First-principles data

At the Stillinger-Weber (force field) level, HgZn₄SSe₄ [R3m, rhombohedral] shows a unit-cell volume (hexagonal axes, 30 atoms) of 695.6 Å³.

At the DFT (r2SCAN) level, Rb₂CuF₄ [I4/mmm, tetragonal] shows a unit-cell volume (Z = 2) of 235.2 Å³.

According to DFT (r2SCAN), CaMgPb2P4 [Aem2] has a unit-cell volume (Z = 4) of 921.0 Å³.

According to r2SCAN+rVV10, Cs2RuBr2Cl4 [I4/mmm] has a unit-cell volume of 543.4 Å³ and a number of formula units Z of 2.